- C4H12O14P2Zn (space group P-1, triclinic): r2SCAN+rVV10 lattice vibrational entropy at 50 K 40 J/(mol K), lattice vibrational entropy at 100 K 119 J/(mol K), lattice vibrational entropy at 200 K 274 J/(mol K), lattice vibrational entropy at 298 K 406 J/(mol K), lattice vibrational entropy at 600 K 736 J/(mol K), lattice vibrational entropy at 1000 K 1049 J/(mol K)
- Ni1 O4 Ti1 Zn1 (space group Imma, orthorhombic): r2SCAN+U lattice vibrational entropy at 50 K 5.6 J/(mol K), lattice vibrational entropy at 100 K 27.3 J/(mol K), lattice vibrational entropy at 200 K 79.8 J/(mol K), lattice vibrational entropy at 298 K 127.4 J/(mol K), lattice vibrational entropy at 600 K 232.4 J/(mol K), lattice vibrational entropy at 1000 K 317.8 J/(mol K)
- O12 U1 Y6 (space group R-3, rhombohedral): r²SCAN lattice vibrational entropy at 50 K 21 J/(mol K), lattice vibrational entropy at 100 K 91 J/(mol K), lattice vibrational entropy at 200 K 253 J/(mol K), lattice vibrational entropy at 298 K 391 J/(mol K), lattice vibrational entropy at 600 K 684 J/(mol K), lattice vibrational entropy at 1000 K 918 J/(mol K)
- Cu2 O4 S1 (space group Fddd, orthorhombic): r2SCAN+rVV10 lattice vibrational entropy at 50 K 21.0 J/(mol K), lattice vibrational entropy at 100 K 58.1 J/(mol K), lattice vibrational entropy at 200 K 116.2 J/(mol K), lattice vibrational entropy at 298 K 160.3 J/(mol K), lattice vibrational entropy at 600 K 257.6 J/(mol K), lattice vibrational entropy at 1000 K 339.5 J/(mol K) [measured: standard entropy 43.6 cal/(mol K) (298 K)]
- perovskite TbMnO3: r2SCAN+U lattice vibrational entropy at 50 K 6.5 J/(mol K), lattice vibrational entropy at 100 K 24.0 J/(mol K), lattice vibrational entropy at 200 K 64.0 J/(mol K), lattice vibrational entropy at 298 K 99.5 J/(mol K), lattice vibrational entropy at 600 K 176.0 J/(mol K), lattice vibrational entropy at 1000 K 237.0 J/(mol K)
- Ag1 Cu1 O4 Sc2 (space group P-6m2, hexagonal): r²SCAN lattice vibrational entropy at 50 K 19.2 J/(mol K), lattice vibrational entropy at 100 K 54.4 J/(mol K), lattice vibrational entropy at 200 K 122.4 J/(mol K), lattice vibrational entropy at 298 K 180.0 J/(mol K), lattice vibrational entropy at 600 K 302.4 J/(mol K), lattice vibrational entropy at 1000 K 400.8 J/(mol K)
- Li2VO2(PO4) (space group Pna21): r²SCAN lattice vibrational entropy at 50 K 6 J/(mol K), lattice vibrational entropy at 100 K 30 J/(mol K), lattice vibrational entropy at 200 K 95 J/(mol K), lattice vibrational entropy at 298 K 155 J/(mol K), lattice vibrational entropy at 600 K 292 J/(mol K), lattice vibrational entropy at 1000 K 409 J/(mol K)
- Ba2 Fe1 Nb1 O6 (space group Fm-3m, cubic): r2SCAN+U lattice vibrational entropy at 50 K 14 J/(mol K), lattice vibrational entropy at 100 K 58 J/(mol K), lattice vibrational entropy at 200 K 151 J/(mol K), lattice vibrational entropy at 298 K 227 J/(mol K), lattice vibrational entropy at 600 K 383 J/(mol K), lattice vibrational entropy at 1000 K 506 J/(mol K)
- O7 Re1 Tb3 (space group Amm2, orthorhombic): r²SCAN lattice vibrational entropy at 50 K 21 J/(mol K), lattice vibrational entropy at 100 K 70 J/(mol K), lattice vibrational entropy at 200 K 166 J/(mol K), lattice vibrational entropy at 298 K 245 J/(mol K), lattice vibrational entropy at 600 K 414 J/(mol K), lattice vibrational entropy at 1000 K 548 J/(mol K)
- CdCl2-type NiCl2: r2SCAN+U+rVV10 lattice vibrational entropy at 50 K 6.6 J/(mol K), lattice vibrational entropy at 100 K 24.9 J/(mol K), lattice vibrational entropy at 200 K 61.2 J/(mol K), lattice vibrational entropy at 298 K 87.6 J/(mol K), lattice vibrational entropy at 600 K 137.7 J/(mol K), lattice vibrational entropy at 1000 K 175.5 J/(mol K) [measured: standard entropy 97.7 J/(mol K) (298 K)]
- phosgenite-type Pb2(CO3)Br2: r²SCAN lattice vibrational entropy at 50 K 64.0 J/(mol K), lattice vibrational entropy at 100 K 135.2 J/(mol K), lattice vibrational entropy at 200 K 227.2 J/(mol K), lattice vibrational entropy at 298 K 287.2 J/(mol K), lattice vibrational entropy at 600 K 404.8 J/(mol K), lattice vibrational entropy at 1000 K 499.2 J/(mol K)
- hexagonal CsNiF3 (space group P6_3/mmc, hexagonal): r2SCAN+U lattice vibrational entropy at 50 K 25.0 J/(mol K), lattice vibrational entropy at 100 K 58.0 J/(mol K), lattice vibrational entropy at 200 K 114.0 J/(mol K), lattice vibrational entropy at 298 K 156.0 J/(mol K), lattice vibrational entropy at 600 K 237.5 J/(mol K), lattice vibrational entropy at 1000 K 300.0 J/(mol K)
- Ca1 Se3 Sr2 (space group P-3m1, trigonal): r2SCAN+rVV10 lattice vibrational entropy at 50 K 25.8 J/(mol K), lattice vibrational entropy at 100 K 84.6 J/(mol K), lattice vibrational entropy at 200 K 172.8 J/(mol K), lattice vibrational entropy at 298 K 229.2 J/(mol K), lattice vibrational entropy at 600 K 332.4 J/(mol K), lattice vibrational entropy at 1000 K 408.0 J/(mol K)
- inverse Heusler Fe2CoGe: r²SCAN lattice vibrational entropy at 50 K 5.2 J/(mol K), lattice vibrational entropy at 100 K 27.2 J/(mol K), lattice vibrational entropy at 200 K 74.4 J/(mol K), lattice vibrational entropy at 298 K 109.2 J/(mol K), lattice vibrational entropy at 600 K 175.6 J/(mol K), lattice vibrational entropy at 1000 K 226.0 J/(mol K)
- D022 TaPd3: r²SCAN lattice vibrational entropy at 50 K 12.8 J/(mol K), lattice vibrational entropy at 100 K 48.8 J/(mol K), lattice vibrational entropy at 200 K 105.6 J/(mol K), lattice vibrational entropy at 298 K 143.2 J/(mol K), lattice vibrational entropy at 600 K 211.2 J/(mol K), lattice vibrational entropy at 1000 K 262.0 J/(mol K)
- La1 Li2 Na1 P2 (space group P-3m1, trigonal): r²SCAN lattice vibrational entropy at 50 K 10.8 J/(mol K), lattice vibrational entropy at 100 K 43.8 J/(mol K), lattice vibrational entropy at 200 K 110.4 J/(mol K), lattice vibrational entropy at 298 K 160.2 J/(mol K), lattice vibrational entropy at 600 K 258.6 J/(mol K), lattice vibrational entropy at 1000 K 333.6 J/(mol K)
- CHN5O3 (space group Cc, monoclinic): r2SCAN+rVV10 lattice vibrational entropy at 50 K 16 J/(mol K), lattice vibrational entropy at 100 K 44 J/(mol K), lattice vibrational entropy at 200 K 94 J/(mol K), lattice vibrational entropy at 298 K 135 J/(mol K), lattice vibrational entropy at 600 K 239 J/(mol K), lattice vibrational entropy at 1000 K 340 J/(mol K)
- P1 S1 Se3 Y1 (space group P-1, triclinic): r2SCAN+rVV10 lattice vibrational entropy at 50 K 28.2 J/(mol K), lattice vibrational entropy at 100 K 75.6 J/(mol K), lattice vibrational entropy at 200 K 149.4 J/(mol K), lattice vibrational entropy at 298 K 201.0 J/(mol K), lattice vibrational entropy at 600 K 300.0 J/(mol K), lattice vibrational entropy at 1000 K 375.0 J/(mol K)
- Sr6CdZr(BO3)6 (space group R-3): r²SCAN lattice vibrational entropy at 50 K 51 J/(mol K), lattice vibrational entropy at 100 K 182 J/(mol K), lattice vibrational entropy at 200 K 435 J/(mol K), lattice vibrational entropy at 298 K 634 J/(mol K), lattice vibrational entropy at 600 K 1072 J/(mol K), lattice vibrational entropy at 1000 K 1443 J/(mol K)
- F7 Sm1 Zr1 (space group P2_1/c, monoclinic): r²SCAN lattice vibrational entropy at 50 K 21.6 J/(mol K), lattice vibrational entropy at 100 K 72.9 J/(mol K), lattice vibrational entropy at 200 K 168.3 J/(mol K), lattice vibrational entropy at 298 K 240.3 J/(mol K), lattice vibrational entropy at 600 K 383.4 J/(mol K), lattice vibrational entropy at 1000 K 495.0 J/(mol K)
- La1 O8 V2 Y1 (space group I-4m2, tetragonal): r²SCAN lattice vibrational entropy at 50 K 16 J/(mol K), lattice vibrational entropy at 100 K 64 J/(mol K), lattice vibrational entropy at 200 K 163 J/(mol K), lattice vibrational entropy at 298 K 245 J/(mol K), lattice vibrational entropy at 600 K 421 J/(mol K), lattice vibrational entropy at 1000 K 565 J/(mol K)
- B1 Mg1 O4 Y1 (space group Pnma, orthorhombic): r²SCAN lattice vibrational entropy at 50 K 6.3 J/(mol K), lattice vibrational entropy at 100 K 26.6 J/(mol K), lattice vibrational entropy at 200 K 74.9 J/(mol K), lattice vibrational entropy at 298 K 116.9 J/(mol K), lattice vibrational entropy at 600 K 212.8 J/(mol K), lattice vibrational entropy at 1000 K 294.7 J/(mol K)
- ZnSiN2 (space group I-42d): r²SCAN lattice vibrational entropy at 50 K 2.0 J/(mol K), lattice vibrational entropy at 100 K 10.4 J/(mol K), lattice vibrational entropy at 200 K 32.0 J/(mol K), lattice vibrational entropy at 298 K 53.6 J/(mol K), lattice vibrational entropy at 600 K 106.4 J/(mol K), lattice vibrational entropy at 1000 K 153.2 J/(mol K)
- C2 Na2 Pt1 (space group P-3m1, trigonal): r²SCAN lattice vibrational entropy at 50 K 21.0 J/(mol K), lattice vibrational entropy at 100 K 52.5 J/(mol K), lattice vibrational entropy at 200 K 104.5 J/(mol K), lattice vibrational entropy at 298 K 143.0 J/(mol K), lattice vibrational entropy at 600 K 218.5 J/(mol K), lattice vibrational entropy at 1000 K 278.0 J/(mol K)
- Ge5 La1 (space group Immm, orthorhombic): r²SCAN lattice vibrational entropy at 50 K 36.0 J/(mol K), lattice vibrational entropy at 100 K 100.2 J/(mol K), lattice vibrational entropy at 200 K 190.2 J/(mol K), lattice vibrational entropy at 298 K 246.6 J/(mol K), lattice vibrational entropy at 600 K 349.8 J/(mol K), lattice vibrational entropy at 1000 K 426.0 J/(mol K)
- Co1 Ge1 Li2 S4 (space group Pc, monoclinic): r²SCAN lattice vibrational entropy at 50 K 17.6 J/(mol K), lattice vibrational entropy at 100 K 57.6 J/(mol K), lattice vibrational entropy at 200 K 139.2 J/(mol K), lattice vibrational entropy at 298 K 204.0 J/(mol K), lattice vibrational entropy at 600 K 332.8 J/(mol K), lattice vibrational entropy at 1000 K 432.8 J/(mol K)
- Ba2SrRhO6 (space group C2/m): r²SCAN lattice vibrational entropy at 50 K 34 J/(mol K), lattice vibrational entropy at 100 K 94 J/(mol K), lattice vibrational entropy at 200 K 196 J/(mol K), lattice vibrational entropy at 298 K 273 J/(mol K), lattice vibrational entropy at 600 K 431 J/(mol K), lattice vibrational entropy at 1000 K 554 J/(mol K)
- B1 F1 O3 Pb2 (space group P6_3/m, hexagonal): r²SCAN lattice vibrational entropy at 50 K 31.5 J/(mol K), lattice vibrational entropy at 100 K 77.0 J/(mol K), lattice vibrational entropy at 200 K 144.9 J/(mol K), lattice vibrational entropy at 298 K 194.6 J/(mol K), lattice vibrational entropy at 600 K 296.1 J/(mol K), lattice vibrational entropy at 1000 K 379.4 J/(mol K)
- Al1 Mo1 O7 V1 (space group Pnma, orthorhombic): r²SCAN lattice vibrational entropy at 50 K 12 J/(mol K), lattice vibrational entropy at 100 K 43 J/(mol K), lattice vibrational entropy at 200 K 113 J/(mol K), lattice vibrational entropy at 298 K 175 J/(mol K), lattice vibrational entropy at 600 K 315 J/(mol K), lattice vibrational entropy at 1000 K 433 J/(mol K)
- Cu2 H2 K1 O10 S2 (space group C2/m, monoclinic): r²SCAN lattice vibrational entropy at 50 K 29 J/(mol K), lattice vibrational entropy at 100 K 90 J/(mol K), lattice vibrational entropy at 200 K 204 J/(mol K), lattice vibrational entropy at 298 K 299 J/(mol K), lattice vibrational entropy at 600 K 518 J/(mol K), lattice vibrational entropy at 1000 K 709 J/(mol K)
- Au2 Ba1 S1 Se3 Si1 (space group P1, triclinic): r2SCAN+rVV10 lattice vibrational entropy at 50 K 69.6 J/(mol K), lattice vibrational entropy at 100 K 147.2 J/(mol K), lattice vibrational entropy at 200 K 254.4 J/(mol K), lattice vibrational entropy at 298 K 325.6 J/(mol K), lattice vibrational entropy at 600 K 460.0 J/(mol K), lattice vibrational entropy at 1000 K 560.8 J/(mol K)
- Al1 N1 (space group R3m, rhombohedral): r²SCAN lattice vibrational entropy at 50 K 0.2 J/(mol K), lattice vibrational entropy at 100 K 2.0 J/(mol K), lattice vibrational entropy at 200 K 10.0 J/(mol K), lattice vibrational entropy at 298 K 19.6 J/(mol K), lattice vibrational entropy at 600 K 45.6 J/(mol K), lattice vibrational entropy at 1000 K 68.8 J/(mol K) [measured: Al1 N1 (P63mc): standard entropy 20.17 J/(mol K) (298.15 K)]